Simulation summary

Crystal  Symmetry  Theory  Electronic specific heat coefficient [mJ/(mol K²)]
RhPd4Ni4  I4/mmm, no. 139  PBEsol+DMFT  110.61
ZrTiSn  P-62m  PBEsol+DMFT  5.496